Simulation summary

* CaYRu₂O₆ [Imm2], double counting: following, kelvin: 600: PBEsol+DMFT at 600 K, paramagnetic paramagnet's gap by DMFT 0.0 eV, mass enhancement by DMFT 2.1, electronic heat capacity coefficient γ by DMFT, per formula unit 67.2 mJ/(mol K²), paramagnet's largest lasting local moment along one axis by DMFT 0.9 μB, largest instantaneous local moment along one axis by DMFT 1.63 μB